Calculated properties

| compound | symmetry | system | functional | remark | VBM depth below vacuum [eV] |
|---|---|---|---|---|---|
| BaBi2F8 | C2/m | (001) surface, ending in F over 2 F, from the bulk band edges | r2SCAN | - | 7.19 |
| (11-1)-oriented monoclinic Cu<sub>2</sub>Ga<sub>2</sub>Te<sub>3</sub>S surface | C2 | outermost layer Cu, subsurface Te, from the bulk band edges | r2SCAN+rVV10 | - | 4.86 |
| (110)-oriented cubic Zn<sub>4</sub>Be<sub>3</sub>Si<sub>3</sub>O<sub>13</sub> surface | P-43n | - | r2SCAN | - | 7.15 |
| (110)-oriented monoclinic SnB<sub>2</sub>S<sub>4</sub> surface | P2<sub>1</sub>/c | outermost layer SnB, subsurface SnS, from the bulk band edges | HSE06 | - | 5.63 |
| (100)-oriented rock-salt SrSe surface | - | - | r2SCAN | - | 4.75 |
| (010)-oriented wolframite-type InVO<sub>4</sub> surface | P2/c | outermost layer 2 O, subsurface V, from the bulk band edges | r2SCAN | - | 7.51 |
| (001)-oriented matlockite-type TbOCl surface | - | outermost layer Cl, subsurface Tb, from the bulk band edges | r2SCAN | 4f levels left out | 7.73 |
| (01-12)-oriented rhombohedral La<sub>4</sub>Ti<sub>3</sub>O<sub>12</sub> surface | R-3 | outermost layer O, subsurface Ti, from the bulk band edges | r2SCAN | - | 6.29 |
| (10-1)-oriented triclinic ordered SnSe<sub>1.5</sub>S<sub>0.5</sub> surface | P-1 | outermost layer Se (out of Sn<sub>2</sub>Se<sub>3</sub>), subsurface S, Sn<sub>2</sub>Se<sub>2</sub> (out of Sn<sub>2</sub>Se<sub>3</sub>) and Sn<sub>2</sub>Se<sub>3</sub>, from the bulk band edges | r2SCAN+rVV10 | - | 6.69 |
| (010)-oriented orthorhombic BiScO<sub>4</sub> surface | Cmmm | - | r2SCAN | - | 7.76 |
| (010)-oriented orthorhombic Hg(OH)F surface | P2<sub>1</sub>2<sub>1</sub>2<sub>1</sub> | outermost layer OF, subsurface Hg<sub>2</sub>H<sub>2</sub>, from the bulk band edges | HSE06 | - | 7.67 |
| β-BiFeO3 | Pnma | (100) surface, ending in 2 O over Bi, from the bulk band edges | r2SCAN+U | - | 5.96 |
| AgCuGa2O4 | P-6m2 | (10-10) surface, ending in CuO2 over 2 Ga, from the bulk band edges | HSE06 | - | 5.84 |
| (112)-oriented tetragonal Cu<sub>4</sub>HfTe<sub>4</sub> surface | I-42m | outermost layer Cu, subsurface 2 Cu, Cu and 3 Te, from the bulk band edges | HSE06 | - | 5.47 |
| (100)-oriented tetragonal AlSi<sub>2</sub>As surface | I-42d | - | r2SCAN | - | 4.88 |
| InTaOBr4 | C2 | sheet, 4 layers | LDA | - | 6.29 |
| (101)-oriented tetragonal CrTaF<sub>6</sub> surface | I4/mmm | outermost layer 2 F, subsurface F, from the bulk band edges | HSE06 | - | 5.60 |
| BSe | - | isolated sheet, two monolayers stacked with a 180° twist, selenium above selenium | LDA | - | 5.77 |
| (001)-oriented tetragonal NaAgF<sub>4</sub> surface | I4/mcm | outermost layer a half layer of Na, subsurface 2 F, from the bulk band edges | r2SCAN | - | 6.63 |
| MnInF3 | P-1 | (100) surface, ending in In over F, from the bulk band edges | HSE06 | - | 5.04 |
| InGeTaS5 | P-1 | (1-11) surface, ending in S over 2 S, from the bulk band edges | r2SCAN | - | 5.82 |
| BaBi2B4O10 | P21/c | (10-2) surface, ending in O over B, from the bulk band edges | HSE06 | - | 6.27 |
| (100)-oriented tetragonal SrTe<sub>3</sub> surface | P-42<sub>1</sub>m | 11.6 Å thick film | HISS | - | 5.74 |
| (21-34)-oriented rhombohedral Nb<sub>2</sub>O<sub>3</sub> surface | R-3 | outermost layer Nb<sub>2</sub>O<sub>3</sub>, subsurface Nb<sub>2</sub>O<sub>3</sub>, from the bulk band edges | r2SCAN | - | 3.20 |
| GaAl3Sb4 | P-43m | (100) surface, ending in half a plane of GaAl over 2 Sb, from the bulk band edges | r2SCAN+rVV10 | - | 4.83 |
| (11-20)-oriented rhombohedral Ca<sub>3</sub>CoIrO<sub>6</sub> surface | R-3c | outermost layer 2 Ca, subsurface 2 O, from the bulk band edges | r2SCAN | - | 3.02 |
| huntite-type samarium iron borate | - | (10$\bar{1}$1) face, outermost layer O, subsurface O and B, from the bulk band edges | HSE06 | 4f levels left out | 7.89 |
| (001)-oriented monoclinic Pb<sub>2</sub>As<sub>3</sub>O<sub>6</sub>Br surface | P2<sub>1</sub>/m | outermost layer Br, subsurface As, from the bulk band edges | HSE06 | - | 6.82 |
| (010)-oriented orthorhombic Tl<sub>3</sub>AsSe<sub>4</sub> surface | Pnma | - | r2SCAN | - | 5.05 |
| (310)-oriented orthorhombic InAl<sub>2</sub>N<sub>3</sub> surface | Cmc2<sub>1</sub> | outermost layer InAlN<sub>2</sub>, subsurface Al, from the bulk band edges | HSE06 | - | 6.43 |
| (11-20)-oriented trigonal KCaSbI<sub>6</sub> surface | P312 | 15.7 Å thick film | AM05 | - | 5.97 |
| (110)-oriented monoclinic Ag<sub>2</sub>CdSiSe<sub>2</sub>S<sub>2</sub> surface | C2 | outermost layer a half layer of Cd, subsurface Se, from the bulk band edges | HSE06 | - | 5.92 |